Simulation summary

compound  space group  system  method  remark  result
C<sub>24</sub>H<sub>24</sub>MnN<sub>2</sub>O<sub>8</sub>  P-1, No. 2  -  r2SCAN+rVV10  -  effective density of states in the valence band at 300 K 6.2e+20 cm^-3; splitting between the top valence band and the next same-spin band 0.23 eV; depth of the opposite-spin valence-band top below the VBM 1.77 eV
HfTiFe<sub>4</sub>  F-43m, No. 216  -  r2SCAN+SOC  -  μ₀M_spin 0.99 T
CuCdGaS3  Cm  Ga on Cu's site  r2SCAN with HSE06 band edges  further charges may be stable  (0/2+) thermodynamic transition level above the valence band edge 1.22 eV; (0/2+) thermodynamic transition level below the conduction band edge 0.20 eV
PtTeSe  P3m1, No. 156  -  r2SCAN+rVV10  -  reflectance at 450 nm 62 %; reflectance at 550 nm 58 %; reflectance at 633 nm 56 %; reflectance at 650 nm 55 %
C12A7 (Ca<sub>12</sub>Al<sub>14</sub>O<sub>33</sub>)  I-4, No. 82  positive charge carriers (holes)  HSE06+SOC  The holes are so heavy that they may hop rather than move in bands, which the calculation assumes  S (900 K, doping 1e+18 cm⁻³) 729 uV/K; S (900 K, doping 1e+19 cm⁻³) 530 uV/K; S (900 K, doping 1e+20 cm⁻³) 330 uV/K
Hf8Ti2FeSb5  I422  121Sb Mössbauer spectrum  r2SCAN  -  average isomer shift relative to InSb 2.60 mm/s
Mg2HfAl5  I4/mmm  -  r2SCAN  metallic, and in good metals electrons carry most of the heat  B/G 1.77; longitudinal sound velocity 5.88 km/s; shear sound velocity 3.34 km/s; average acoustic velocity 3.71 km/s; Debye temperature (Θ<sub>D</sub>) 424 K; lower limit of lattice thermal conductivity 1.0 W/mK
CuInZrSeS<sub>2</sub>  Cmcm, No. 63  -  r2SCAN+SOC  The undoped crystal's own electrons and holes change the coefficient by 10 μV/K or more up to 10¹⁸ per cm³ at 600 K and up to 10¹⁹ at 900 K, and the second set's often at heavier doping and lower temperature too. Those values hang on the gap, and on giving electrons and holes the same relaxation time. r2SCAN usually makes a gap too narrow  carrier concentration n = p in the undoped material at 300 K 2e+14 cm^-3; carrier concentration n = p in the undoped material at 600 K 3.5e+17 cm^-3; carrier concentration n = p in the undoped material at 900 K 5.5e+18 cm^-3
hafnon (hafnium silicate)  -  N<sub>O</sub>  HSE06  -  zero-phonon transition energy for electron capture by the q = 0 defect 4.67 eV; Franck–Condon shift for electron capture at charge 0 1.40 eV; mean phonon energy ħω for electron capture at q = 0 69 meV; lower-bound Huang-Rhys factor for capture of an electron by the defect with charge 0 20.1; classical electron capture barrier for charge state 0 1.91 eV; PL peak position for radiative electron capture by the 0 charge state 3.27 eV
Sc<sub>2</sub>MgAu<sub>4</sub>In  R-3m, No. 166  -  r2SCAN  -  B<sub>0</sub> 110 GPa
YbNi<sub>2</sub>H<sub>6</sub>  P6/mmm, No. 191  -  r2SCAN  -  ρ × λ (worst axis) 23.6 ×10⁻¹⁶ Ω m²
YZrCu<sub>3</sub>  Cmcm, No. 63  -  r2SCAN  -  magnetization M 0.1 μ_B/atom